{"compound": "CaGdCuTe3", "space_group": "Cmcm", "method": "r2SCAN+rVV10", "mean atomic volume [Å³ per atom]": 28}
{"compound": "MgV2Pd9", "space_group": "P4/mmm", "method": "r²SCAN", "worst-axis resistivity scaling figure of merit ρ_0 × λ [×10⁻¹⁶ Ω m²]": 29.4}
{"compound": "Zr3Bi2Te", "space_group": "Cmcm", "method": "r²SCAN", "bare Drude plasma energy [eV]": 1.91, "minimum Drude plasma frequency over polarization directions [eV]": 1.46, "ħω of the lowest plasmon [eV]": 17.05, "absorptance averaged over the solar spectrum in the opaque limit [%]": 48, "visible light transmission (VLT) through a 10 nm film [%]": 23, "bandwidth of hyperbolic dispersion [eV]": 0.00}
{"compound": "BeGa on amorphous Al2O3", "method": "r²SCAN", "remark": "a learned potential made the glass", "vacuum work function of the electrode cleaved from the insulator [eV]": 4.22, "unrelaxed work of separation [J m⁻²]": 1.60}